Computed values

When Sc2Ti2PSb (space group I4mm) is calculated with GGA-PBEsol, the unit cell volume (12 atoms) is 218.3 Å³ and the volume per atom is 18.19 Å³.

We ran r²SCAN on SrPd3Li2 (space group P6/mmm) and found that its unit cell volume is 105.8 Å³ and its number of formula units Z is 1.

We ran r2SCAN+rVV10 on CH3NdO7S (space group P43) and found that its unit cell volume (52 atoms) is 548.1 Å³ and its volume per atom is 10.54 Å³.

We ran HSE on In3Ga3SbAs5 (space group Pmm2) and found that its unit cell volume is 319.4 Å³ and its number of formula units Z is 1.

When Tl2O (space group P-3m1) is calculated with vdW-DF-cx, the unit cell volume is 68.04 Å³, the number of atoms in the cell is 3 and the volume per atom is 22.68 Å³.

We ran GGA-PBE on In6PAs4Sb (space group Pm) and found that its unit cell volume is 362.0 Å³, its number of formula units Z is 1 and its volume per atom is 30.17 Å³.

We ran r2SCAN+rVV10 on Hg3Cd8ZrSe12 (space group P1) and found that its unit cell volume (24 atoms) is 695.3 Å³ and its volume per atom is 28.97 Å³.

When SnGe5Se5Te (space group P2/m) is calculated with MACE-MPA-0 (machine-learned potential), the unit cell volume is 290.0 Å³ and the number of formula units Z is 1.

When Ce2O3 (space group P-3m1) is calculated with MS2, the unit cell volume is 77.50 Å³ and the number of formula units Z is 1.

When ZnBeSe2 (space group P-4m2) is calculated with r2SCANh, the unit cell volume (4 atoms) is 79.64 Å³.

When IrSn4 (space group P4/nbm) is calculated with r²SCAN, the unit cell volume (Z = 2) is 232.3 Å³ and the volume per atom is 23.23 Å³.

When Ca2MgC3N6 (space group C2/m) is calculated with DFT-LDA, the unit cell volume (Z = 2) is 299.9 Å³ and the volume per atom is 12.49 Å³.